First-principles data

- Ta3Ru5 in Pbam: DFT-r2SCAN bulk modulus 276 GPa
- ScNi9Al2 in P4/mmm: DFT-r2SCAN log moment slope with log volume 1.15, hydrostatic bulk modulus 187 GPa
- In5AlAs3Sb3 in Pm, neutral H interstitial, 24-atom cell, from the pure elements: r2SCAN+D3(BJ)-ATM defect formation energy 1.24 eV
- C10H12CoNO7P in P-1: r2SCAN+rVV10 bulk over shear modulus 2.00, longitudinal sound speed 4.75 km/s, transverse sound speed 2.60 km/s, mean sound speed 2.90 km/s, Debye temperature 417 K, minimum lattice thermal conductivity 1.3 W/(m K)
- Mg6ZnGa in Pm-3: PET-OMAD-S (machine-learned potential) bulk modulus 40 GPa
- LiUI4Br2 in C2/m: r2SCAN+rVV10 quadrupole coupling size (I) 268 MHz, highest NQR line (I) 74.4 MHz, field gradient Vzz (Br) -8.01 ×10²¹ V/m², field gradient's asymmetry (Br) 0.93, quadrupole coupling size (Br) 59.8 MHz, highest NQR line (Br) 33.9 MHz
- P-4m2 HgCdTe2(001) [zincblende (100)] on Fm-3m GeTe(100): r2SCAN+rVV10 with HSE06 band edges valence offset (film less substrate) -0.72 eV, conduction offset (film less substrate) -0.57 eV
- Ce3InS6 in P21212: DFT-r2SCAN electrons per atom (filled shells, Ce 5d) 1.7, electrons per atom (filled shells, Ce 4f) 1.2, band centre from the valence band top (filled shells, Ce 4f) -0.43 eV, electrons per atom (filled shells, In 5s) 0.9, band centre from the valence band top (filled shells, In 5s) -7.12 eV, electrons per atom (filled shells, In 5p) 1.5
- Fm-3m Ag(100) on C2/m Lu2Si2O7(010), fit 2: r2SCAN+rVV10 shortest distance across 2.43 Å, interface dipole 1.25 eV
- CaAg2In in Fm-3m, (111) surface plane: DFT-r2SCAN surface energy 0.76 J/m2
- Hf3Rh2C2 in I4/mmm: DFT-r2SCAN wavelength (dip in reflectance) 460 nm, reflectance (dip in reflectance) 40 %
- ScZr3N4 in Pm-3m: DFT-PBEsol net moment 0.00 μB/atom
- Cu3N in Pm-3m, hole carriers: r2SCAN+SOC (remark: The undoped crystal's own electrons and holes change the coefficient by 10 μV/K or more up to 10¹⁸ per cm³ at 300 K, up to 10²⁰ at 600 K and up to 10²⁰ at 900 K, and the second set's often at heavier doping and lower temperature too. Those values, of which some even have their sign reversed, hang on the gap, and on giving electrons and holes the same relaxation time. r2SCAN usually makes a gap too narrow. HSE06 gives these bands a gap of 0.76 eV) highest power factor over relaxation time (300 K) 13 ×10¹⁰ W/(m K² s), highest power factor over relaxation time (600 K) 34 ×10¹⁰ W/(m K² s), highest power factor over relaxation time (900 K) 56 ×10¹⁰ W/(m K² s)
- CaCo4Si6 in I-42m: DFT-r2SCAN states at the Fermi level per eV per atom of its element (Ca 3d) 0.11, states at the Fermi level per eV per atom of its element (Co 3d) 0.51, states at the Fermi level per eV per atom of its element (Si 3p) 0.16
- K3Ho2ScTe6 in C2/m: r2SCAN+rVV10 (remark: 4f levels left out) energy above hull 4 meV/atom, density 5.17 g/cm³, formation energy with spin-orbit coupling -1.576 eV/atom
- 3R delafossite YCuO2, vacant copper site, in the growth environment that most promotes this defect: r2SCAN with HSE06 band edges (remark: further charges may be stable) formation energy with Fermi level at valence band top (charge -1) 2.48 eV
- MgLaCuP2 in P3m1, -1.6% isotropic strain within the (11-20) plane: DFT-r2SCAN volume 20.2 Å³/atom
- 6H-perovskite Ba3HoRu2O9: r2SCAN shifted to the HSE06 gap refractive index at 589 nm (across c) 2.03, refractive index at 589 nm (along c) 2.83
- C11H18EuI2N4O3 in P-1: r2SCAN+rVV10 energy above hull 198 meV/atom, cohesive energy 4.48 eV/atom, density 2.48 g/cm³, formation energy with spin-orbit coupling -0.376 eV/atom
- Mn2Ti3Sb(PO4)6 in R3: r2SCAN+U calculated least direct gap 1.03 eV, calculated band gap with spin-orbit coupling 1.03 eV
- Pb2TiOF6 in C2/m, (20-1) surface: DFT-r2SCAN surface energy 0.49 J/m2
- HfPd3Si5 in Imm2: AM05 (remark: doubtful: it includes the strain energy of another functional's geometry) energy of formation -0.36 eV/atom
- Sc4Ru2ZnGa in R-3m: DFT-r2SCAN states at the Fermi level per eV per atom of its element (Sc 3d) 0.48, states at the Fermi level per eV per atom of its element (Ru 4d) 0.59, states at the Fermi level per eV per atom of its element (Zn 3d) 0.017, states at the Fermi level per eV per atom of its element (Ga 4s) 0.11, states at the Fermi level per eV per atom of its element (Ga 4p) 0.39
- BaAl2Sn2O8 in P-3: evGW0@PBEsol calculated band gap 5.37 eV
- VO2F in Cc: DFT-r2SCAN (remark: signs depend on the cell's orientation) piezoelectric stress coefficient (e11) 1.55 C/m², piezoelectric stress coefficient (e12) -1.88 C/m², piezoelectric stress coefficient (e13) -1.70 C/m², piezoelectric stress coefficient (e15) 1.56 C/m², piezoelectric stress coefficient (e24) 0.79 C/m², piezoelectric stress coefficient (e26) -0.10 C/m²
- Rb2SrPuBr8 in P-1: r2SCAN+U energy above hull 56 meV/atom, density 4.04 g/cm³
- CaAlSiH in P3m1: DFT-r2SCAN polar well depth upper bound 46.5 meV/atom, non-polar reference's energy above the crystal 46.5 meV/atom
- Ca2PtZn3Ge4 in P-4m2: DFT-r2SCAN unscreened plasma energy of free electrons 4.85 eV, least unscreened plasma energy over polarisations 3.53 eV, lowest plasmon 14.42 eV, sunlight absorbed by an opaque piece 38 %, daylight through a 10 nm film 29 %, width of hyperbolic range 0.00 eV
- LaPd2Al2 in P4/nmm, +0.5% biaxial strain in the (001) plane: PET-OMAD-S (machine-learned potential) lowest optical phonon at the zone centre (negative if imaginary) 54.89 cm⁻¹
- Na2PdP2O7 in C2/c, antisite palladium on the sodium sublattice, in the growth environment that most promotes this defect: r2SCAN with HSE06 band edges formation energy with Fermi level in mid gap 1.00 eV
- NaMgSbSe3 in P21/m: r2SCAN+rVV10 nearest neighbours (Mg–Se) 2.70 Å, nearest neighbours (Sb–Se) 2.79 Å, nearest neighbours (Na–Se) 2.88 Å
- Sr3CaCu in Pm-3m: DFT-r2SCAN site moments (Ca) 0.10 μB, site moments (Cu) -0.04 μB